Calculated properties

With revPBE, we obtain for Ba2MnNiO6 (P4/mmm) (remark: another spin order may be lower) a magnetic moment of 4.25 μB per formula unit.
With TM, we obtain for AlCoNiCu intermetallic (Pmmm) (remark: another spin order may be lower) a magnetic moment of 0.85 μB per formula unit.